DFT results

- La2RhPt7P (No. 38): DFT (r2SCAN) mean Bader charge on lanthanum atoms 1.74 e, mean Bader charge on rhodium atoms -0.59 e, mean Bader charge on platinum atoms -0.43 e, mean Bader charge on phosphorus atoms 0.10 e
- C7H4Ag2O6S (No. 2): r2SCAN+rVV10 m_e* 2.30 mₑ